PBE predicts that O2 Si1 (Cc) has a volume of the unit cell (Z = 8) of 377.0 Å³.
rigid-ion Morse (force field) gives Ge1 O6 Si2 (C2) a volume of the unit cell of 247.3 Å³ and a number of atoms in the cell of 18.
PBEsol predicts that Al1 Au1 Nb1 (Cmcm) has a volume of the unit cell (12 atoms) of 197.1 Å³.
PET-OMAD-S (machine-learned potential) predicts that ZrHf3Si4 (Pm) has a volume of the unit cell of 134.9 Å³, a number of formula units Z of 1 and a volume per atom of 16.86 Å³.
r2SCAN gives CuTaCl6 (R-3) a volume of the unit cell (hexagonal axes, 24 atoms) of 546.7 Å³.
PET-OMat-S+D3(BJ) (machine-learned potential) predicts that I1 Na1 (Fm-3m) has a volume of the unit cell of 258.0 Å³, a number of atoms in the cell of 8 and a volume per atom of 32.25 Å³.
r2SCAN predicts that TaNbOs6 (P-6m2) has a volume of the unit cell of 119.1 Å³ and a number of atoms in the cell of 8.
r2SCAN predicts that Ti2MnFe2Si (Cmcm) has a volume of the unit cell of 313.0 Å³ and a number of formula units Z of 4.